Computed values

compound	symmetry	theory	result
Er2Mn2O7 pyrochlore	-	r2SCAN+U	volume of the conventional unit cell (88 atoms) 954.8 Å³
MnFeSi2	P4/mmm, No. 123	PET-OMat-S (machine-learned potential)	volume of the conventional unit cell 42.97 Å³; number of atoms in the cell 4; volume per atom 10.74 Å³